CaCrIrO6 (space group P-31c)
functional: DFT (r2SCAN)
ΔE to next VB (same spin): 0.00 eV

triclinic C22H30N12NiO8 (space group P-1, triclinic)
functional: r2SCAN+rVV10
ΔE to next VB (same spin): 0.76 eV
depth of the opposite-spin valence-band top below the VBM: 0.56 eV

monoclinic Sr2TmWO6 (space group C2/m, monoclinic)
functional: r2SCAN+U
ΔE to next VB (same spin): 2.34 eV

rhombohedral Zn2CoWO6 (space group R3, rhombohedral)
functional: r2SCAN+U
ΔE to next VB (same spin): 0.18 eV